Calculated properties

ordered SnS0.5Se1.5 in P-1, no. 2 | r²SCAN+rVV10 (remark: doubtful) | electron effective mass 0.34 m_0
GaNiZr4 in I422, no. 97 | hybrid DFT (HSE06) | density of states N(E) averaged over approximately E_F ± 0.4 eV 0.808 states/eV per atom
FeBr2 in Ibam, no. 72 | r²SCAN+U+rVV10 | convex hull distance ΔE_hull 99 meV per atom | crystallographic density D_x 4.09 g/cm³ [measured: FeBr2 (CdI2 type, P-3m1): density 4.64 g/cm³]
AlMn3B in P63/mmc, no. 194 | DFT (r2SCAN) | net magnetic moment μ 1.83 μB/atom
BaAg2Br8 in I422, +2% uniaxial strain along [110] | SOGGA | E_strain 0.877 meV per atom | tension-positive uniaxial stress 0.477 GPa
GaRu2Y2 in Immm, no. 71 | DFT (r2SCAN) (remark: metallic, and in good metals electrons carry most of the heat) | ratio of bulk modulus to shear modulus 3.18 | longitudinal elastic wave velocity (v_l) 4.68 km/s | S-wave velocity V_S 2.20 km/s | average speed of sound 2.48 km/s | θ_Debye 272 K | minimum phonon thermal conductivity 0.69 W/(m·K)
Si3CSn2 in Cm | r²SCAN+SOC | computed energy band gap 0.00 eV
MoTa in Pm-3m, no. 221 | DFT (r2SCAN) | B_0 242 GPa